DFT results

[rev-vdW-DF2] monoclinic MoSnS₂Se₂ [#6]: lowest optical phonon at the zone centre (negative if imaginary) = 68.05 cm⁻¹